First-principles data

Sc7Mn6Ge8 [I4/mmm] / r²SCAN / total magnetic moment: 0.28 μB per formula unit
cubic CoPd3 [No. 221] / r²SCAN / magnetic moment per formula unit: 3.19 μB